First-principles data

Crystal	Space group	Theory	Remark	Energy of mixing from TiCoPtAl and TiRuPtAl in the I-4m2 structure [meV/atom]
Al2CoPt2RuTi2	C222	rSCAN	doubtful: it includes the strain energy of another functional's geometry	-24.06